We ran r2SCAN on the Sc-V-Zn compound ScVZn4 in F-43m, cubic and found that its energy above hull is 0.0 meV/atom, its cohesive energy is 2.74 eV/atom, its states at Fermi level is 0.32 per eV per atom, its unenhanced Sommerfeld coefficient is 4.56 mJ/(mol K²) and its density is 6.46 g/cm³.
When PtO in P42/mmc is calculated with r2SCAN, the entropy at 298.15 K is 43.68 J/(mol K).